compound	symmetry	functional	T_c (aniso. Eliashberg) [K]	expt.
LiGaAl	Cmmm	anisotropic Eliashberg theory in PBEsol	1.5	-
fluorite-type Sn2Pt	-	anisotropic Eliashberg theory in PBEsol	0.0	-
KPtTl	Pnma	anisotropic Eliashberg theory in PBEsol	0.0	-
Sn3Pt2PdLa3	P-62m, no. 189	anisotropic Eliashberg theory in PBEsol	0.0	-
1T-tantalum carbosulfide	-	anisotropic Eliashberg theory in PBEsol	1.4	-
WC-type niobium nitride	-	anisotropic Eliashberg theory in PBEsol	0.0	NbN (phase not stated): superconducting temperature 16 K (approximate value)
Os2TcZr3	P-3m1, no. 164	anisotropic Eliashberg theory in PBEsol	0.0	-
AlPtZr	P-62m, no. 189	anisotropic Eliashberg theory in PBEsol	2.8	-
Pd2AgH2	P-3m1	anisotropic Eliashberg theory in PBEsol	0.5	-
ScRhH2	P4/mmm	anisotropic Eliashberg theory in PBEsol	2.0	-
Ti3Cd2	I4/mmm	anisotropic Eliashberg theory in PBEsol	0.2	-
Au2Ba3	P4/mbm, no. 127	anisotropic Eliashberg theory in PBEsol	0.0	-